{"formula": "F8La2Sr", "sg": "Cm", "xc": "r²SCAN", "remark": "signs depend on the cell's orientation", "Pockels coefficient (r13) [pm/V]": 0.81, "Pockels coefficient (r11) [pm/V]": -0.70, "Pockels coefficient (r33) [pm/V]": 0.27, "Pockels coefficient (r21) [pm/V]": -0.22, "Pockels coefficient (r53) [pm/V]": 0.20, "Pockels coefficient (r42) [pm/V]": -0.16}